{"formula": "orthorhombic Ba₄PdIn₃", "sg": "#25", "xc": "r²SCAN", "plasma frequency [eV]": 1.90, "rms Fermi velocity [×10⁵ m/s]": 2.47, "resistivity times mean free path [×10⁻¹⁶ Ω m²]": 37.8, "lowest plasma frequency [eV]": 1.44, "highest plasma frequency [eV]": 2.16, "resistivity times mean free path along best axis [×10⁻¹⁶ Ω m²]": 30.0}
{"formula": "delafossite silver indium oxide", "sg": "#166", "case": "point defect V_O", "xc": "DD-RSH-CAM", "remark": "further charges may be stable", "transition level above valence band (+2/+1) [eV]": 0.92, "transition level below conduction band (+2/+1) [eV]": 1.44, "transition level above valence band (+1/0) [eV]": 1.60, "transition level below conduction band (+1/0) [eV]": 0.76}
{"formula": "Mn2Pd3", "sg": "I4/mmm", "case": "(110) surface", "xc": "r²SCAN", "work function [eV]": 4.41}
{"formula": "Nb5Fe3", "sg": "P4/mmm", "xc": "r²SCAN", "volume [Å³/atom]": 15.6}
{"formula": "cubic Ti₃Sn", "sg": "#223", "xc": "r²SCAN", "colour CIELAB (L*)": 78, "colour CIELAB (a*)": -1, "colour CIELAB (b*)": 3, "colour CIELAB (C*)": 4}
{"formula": "monoclinic Zr₃Fe₄As₄", "sg": "#6", "xc": "r²SCAN", "states at the Fermi level per eV per atom of its element (Zr 4d)": 0.36, "states at the Fermi level per eV per atom of its element (Fe 3d)": 0.39, "states at the Fermi level per eV per atom of its element (As 4s)": 0.007, "states at the Fermi level per eV per atom of its element (As 4p)": 0.073}
{"formula": "tetragonal CsTl₂Cu₂F₇", "sg": "#139", "xc": "r2SCAN+U", "formation energy [eV/atom]": -2.08}
{"formula": "tetragonal Pd₂AgSn", "sg": "#123", "case": "on the lattice of Au2AgSn", "xc": "r²SCAN", "resistivity times mean free path, ρλ (along c) [10⁻¹⁶ Ω m²]": 21.54}
{"formula": "KO3", "sg": "I4/mcm", "xc": "r²SCAN", "bulk modulus [GPa]": 22}
{"formula": "tetragonal LaTi₂Ir₃", "sg": "#123", "xc": "HISS", "calculated band gap [eV]": 0.00}
{"formula": "BaBON", "sg": "P21/c", "xc": "r2SCAN shifted to the HSE06 gap", "refractive index at 589 nm (at 45° from a)": 1.91, "refractive index at 589 nm (along b)": 1.98, "refractive index at 589 nm (at 17° from c)": 1.98}
{"formula": "Hf6NiAs2", "sg": "P-62m", "xc": "r²SCAN", "shear modulus [GPa]": 85.7, "Young's modulus [GPa]": 215, "Poisson ratio": 0.25, "density [g/cm³]": 12.6, "hydrostatic bulk modulus [GPa]": 145, "universal anisotropy index": 0.14}
{"formula": "tetragonal La₂Pt₄CuSn₃", "sg": "#115", "xc": "r²SCAN", "states at the Fermi level [per eV per atom]": 0.47}
{"formula": "triclinic Zn₆VO₄(PO₄)₃", "sg": "#1", "xc": "r²SCAN", "shear modulus [GPa]": 24.0, "Young's modulus [GPa]": 58.4, "Poisson ratio": 0.22, "density [g/cm³]": 3.91, "hydrostatic bulk modulus [GPa]": 33.1, "universal anisotropy index": 0.52}
{"formula": "rutile titanium dioxide", "case": "negative charge carriers (e⁻)", "xc": "HSE06 + SOC", "highest power factor over relaxation time (300 K) [×10¹⁰ W/(m K² s)]": 57, "highest power factor over relaxation time (600 K) [×10¹⁰ W/(m K² s)]": 120, "highest power factor over relaxation time (900 K) [×10¹⁰ W/(m K² s)]": 150}
{"formula": "monoclinic BaV₂F₇", "sg": "#14", "xc": "r2SCAN+U", "field gradient Vzz (Ba) [×10²¹ V/m²]": 7.46, "field gradient's asymmetry (Ba)": 0.28, "quadrupole coupling size (Ba) [MHz]": 42.6, "highest NQR line (Ba) [MHz]": 21.6}
{"formula": "hexagonal KCuTe", "sg": "#194", "case": "gap: HSE06, wavelength: 589, thickness: 500", "xc": "r2SCAN with spin-orbit coupling, by independent particles and with the shift to HSE06's gap, where absorption reaches 1 per μm", "photon energy at which absorption reaches 1 per μm with spin-orbit coupling [eV]": 1.70}
{"formula": "stibnite Sb2S3", "sg": "Pnma", "case": "interstitial Sb", "xc": "r2SCAN+rVV10 with HSE06 band edges", "zero phonon line (hole capture at charge +2) [eV]": 1.09, "mean phonon energy (hole capture at charge +2) [meV]": 33, "emission width at 300 K (hole capture at charge +2) [eV]": 0.36}
{"formula": "monoclinic Ag₃Pd₂Sn", "sg": "#5", "xc": "HSE", "volume [Å³/atom]": 17.2}
{"formula": "hexagonal NaBaPdH₃", "sg": "#194", "xc": "r²SCAN", "highest mode slope [cm-1/GPa]": 25.0, "highest mode Gruneisen parameter": 0.61, "least Gruneisen parameter of modes from 50 cm-1": 0.1, "bulk modulus [GPa]": 38}
{"formula": "La4Pd2Cu5", "sg": "P2/m", "xc": "r²SCAN", "resistivity times mean free path along worst axis [×10⁻¹⁶ Ω m²]": 23.0}
{"formula": "Sr3Ir2Ge4", "sg": "C2/m", "xc": "r²SCAN", "interband ε2 (0.5 eV)": 28, "interband ε2 (0.75 eV)": 22, "interband ε2 (1 eV)": 22, "interband ε2 (1.25 eV)": 21, "interband ε2 (1.5 eV)": 21, "interband ε2 (2 eV)": 11}
{"formula": "monoclinic CaBi₃Ru₄O₁₄", "sg": "#5", "xc": "r²SCAN", "electrons per atom (filled shells, Bi 6s)": 1.8, "band centre from the Fermi level (filled shells, Bi 6s) [eV]": -9.38, "electrons per atom (filled shells, Bi 6p)": 1.3, "band centre from the Fermi level (filled shells, Bi 6p) [eV]": -5.04, "electrons per atom (filled shells, Ru 4d)": 5.8, "band centre from the Fermi level (filled shells, Ru 4d) [eV]": -3.70}
{"formula": "Ca2Cu4AuAs3", "sg": "P-4m2", "xc": "r²SCAN", "states at the Fermi level per eV per atom of its element (Ca 3d)": 0.37, "states at the Fermi level per eV per atom of its element (Cu 3d)": 0.11, "states at the Fermi level per eV per atom of its element (Au 5d)": 0.068, "states at the Fermi level per eV per atom of its element (As 4s)": 0.014, "states at the Fermi level per eV per atom of its element (As 4p)": 0.30}
{"formula": "AlB2-type uranium diboride", "xc": "r²SCAN", "magnetic moment [μB/atom]": 0.40}
{"formula": "YScIn2N4", "sg": "P2/m", "case": "+2.4% biaxial strain in the (001) plane", "xc": "mBJ", "calculated smallest direct gap [eV]": 2.728}
{"formula": "monoclinic Ba₂PdSn₂", "sg": "#12", "xc": "r²SCAN", "elastic constant (C11) [GPa]": 51.3, "elastic constant (C12) [GPa]": 30.7, "elastic constant (C13) [GPa]": 16.8, "elastic constant (C22) [GPa]": 57.4, "elastic constant (C23) [GPa]": 24.4, "elastic constant (C33) [GPa]": 81.7}
{"formula": "LaFeCo", "sg": "Imma", "xc": "r²SCAN", "magnetic moment [μB/atom]": 1.01}
{"formula": "Rb2Rh2NpS6", "sg": "C2/m", "xc": "r²SCAN", "largest spin moment within a sphere [μB]": 2.89}
{"formula": "I4/mmm TiAl₃ (101) on a P2₁2₁2₁ BaSiO₃ (001) substrate", "xc": "r2SCAN+rVV10", "remark": "this method failed a lab check: work of separation", "work of separation [J/m²]": 1.03}
{"formula": "bixbyite In2O3", "sg": "Ia-3", "case": "F on O's site next to F on O's site", "xc": "r²SCAN", "lowest energy found relative to the nearest pair (charge +2, 4.13 Å apart) [eV]": 0.12, "lowest energy found relative to the nearest pair (charge +2, 4.33 Å apart) [eV]": 0.04, "lowest energy found relative to the nearest pair (charge +2, 4.37 Å apart) [eV]": 0.07, "lowest energy found relative to the nearest pair (charge +2, 4.5 Å apart) [eV]": -0.03, "lowest energy found relative to the nearest pair (charge +2, 4.54 Å apart) [eV]": -0.04, "lowest energy found relative to the nearest pair (charge +2, 4.64 Å apart) [eV]": -0.10}
{"formula": "monoclinic SnGeSTe", "sg": "#6", "case": "+1% biaxial strain in the (100) plane", "xc": "optB86b-vdW", "energy relative to the unstrained cell [meV/atom]": 1.110, "mean in-plane stress, positive in tension [GPa]": 0.644}